Task: estimate the DFT (PBEsol) result for HfSe4Sn (Cm, no. 8).
Answer: volume of the conventional unit cell (24 atoms) 696.0 Å³